When Zr3CoZn (C2/m) is calculated with DFT (r2SCAN), the Co-site V$_{zz}$ is 6.73 ×10²¹ V/m², the quadrupole asymmetry parameter for cobalt is 0.28, the Co NQCC (absolute value) is 68.3 MHz, the highest Co NQR frequency is 14.5 MHz, the Zn-site V$_{zz}$ is 1.83 ×10²¹ V/m² and the quadrupole asymmetry parameter for zinc is 0.51.

We ran r2SCAN+rVV10 on BeHBr (Cmc2$_1$, no. 36) and found that its Be-site V$_{zz}$ is -0.30 ×10²¹ V/m², its quadrupole asymmetry parameter for beryllium is 0.88, its Be NQCC (absolute value) is 0.381 MHz, its highest Be NQR frequency is 0.214 MHz, its H-site V$_{zz}$ is 1.51 ×10²¹ V/m² and its quadrupole asymmetry parameter for hydrogen is 0.30.

We ran DFT (r2SCAN) on CsInO2 (Pna21) and found that its Cs-site V$_{zz}$ is -5.20 ×10²¹ V/m², its quadrupole asymmetry parameter for cesium is 0.62, its Cs NQCC (absolute value) is 0.431 MHz, its highest Cs NQR frequency is 0.089 MHz, its In-site V$_{zz}$ is -4.01 ×10²¹ V/m² and its quadrupole asymmetry parameter for indium is 0.17.

We ran DFT (r2SCAN) on Zn$_{13}$In (Fm$\bar{3}$c, no. 226) and found that its In-site V$_{zz}$ is 0.00 ×10²¹ V/m².